Calculated properties

| Compound | Space group | Method | Remark | Result | lab value |
|---|---|---|---|---|---|
| Mn3Ga | Fm-3m | DFT (r2SCAN) | - | ρ 6.67 g/cm³; formation energy ΔEcp relative to the most competing phases 15 meV per atom; cohesive energy (E_coh) 3.29 eV atom⁻¹; density of states at the Fermi energy 0.58 per eV per atom | Mn3Ga (tetragonal, I4/mmm): density 7184 kg/m³ (300 K, from X-ray cell) |
| Ba4CaZr5O15 | P4/m | DFT (r2SCAN) | - | ρ 5.82 g/cm³ | - |
| Bi2O3 | P42/m | DFT (r2SCAN) | - | ρ 8.71 g/cm³; formation energy ΔEcp relative to the most competing phases 162 meV per atom; cohesive energy (E_coh) 3.74 eV atom⁻¹ | Bi2O3 (P21/c): density 9.33 g/cm³ (296.45 K), cohesive energy 1735.6 kJ/mol, or 3.5977 eV per atom (298.15 K, enthalpy of atomisation at 298 K) |
| ScNbSi | I4/mmm | DFT (r2SCAN) | elastically unstable | ρ 4.97 g/cm³ | - |
| HoPdSn | Pnma | DFT (r2SCAN) | - | ρ 9.96 g/cm³; formation energy ΔEcp relative to the most competing phases 11 meV per atom; density of states at the Fermi energy 0.41 per eV per atom | - |
| Sr3Ca2YAlSn5O18 | P2_1/m | HSEsol | - | ρ 6.19 g/cm³; formation energy ΔEcp relative to the most competing phases 90 meV per atom | - |
| Be2SnPbBi4 | I-4 | DFT (r2SCAN) | - | ρ 7.773 g/cm³; avg. NN distance rNN 2.643 Å; lattice parameter along the a axis 6.289 Å; c lattice constant 12.75 Å; mean Bi-site bond distance (CN = 2) 2.539 Å | - |
| ZrTi2Mo | P4/mmm | DFT (r2SCAN) | elastically unstable | ρ 6.50 g/cm³ | - |
| Na3SmMn3O3(AsO4)3 | P63/m | r²SCAN+U | - | ρ 4.39 g/cm³ | - |
| CoPtO3 | R-3 | r²SCAN+U | - | ρ 9.28 g/cm³ | - |
| MgZnTe2 | P-4m2 | r²SCAN+rVV10 | - | ρ 4.66 g/cm³; formation energy ΔEcp relative to the most competing phases 21 meV per atom; cohesive energy (E_coh) 2.89 eV atom⁻¹ | - |
| ordered La3In0.5Ga0.5 | P4/mmm | DFT (r2SCAN) | - | ρ 6.72 g/cm³ | - |
| TiV3Pd8 | Pmmm | DFT (r2SCAN) | - | ρ 9.98 g/cm³; formation energy ΔEcp relative to the most competing phases 32 meV per atom; cohesive energy (E_coh) 4.68 eV atom⁻¹; density of states at the Fermi energy 0.69 per eV per atom | - |
| AlIn3P3Sb | Pm | hybrid DFT (HSE06) | - | ρ 4.627 g/cm³; avg. NN distance rNN 2.506 Å; lattice parameter along the a axis 5.938 Å; lattice constant b 4.194 Å; c lattice constant 8.447 Å; lattice angle β of the conventional cell 90.30 degrees | - |
| Zr3C2Bi | P6_3/mmc | DFT (r2SCAN) | - | ρ 8.33 g/cm³; formation energy ΔEcp relative to the most competing phases -11 meV per atom; cohesive energy (E_coh) 6.62 eV atom⁻¹; density of states at the Fermi energy 0.32 per eV per atom | - |
| Hf2AlN MAX phase | - | revTPSS | - | ρ 10.64 g/cm³; density of states at the Fermi energy 0.32 per eV per atom | - |